| crystal | space group | theory | result |
|---|---|---|---|
| Na2AmAtO6 | #148 | DFT-r2SCAN | net spin moment 0.00 μ_B/atom |
| LaIr2SnP | #129 | DFT-r2SCAN | closest Ir–P contact distance 2.27 Å; closest Ir–Sn contact distance 2.79 Å; closest La–Ir contact distance 3.13 Å |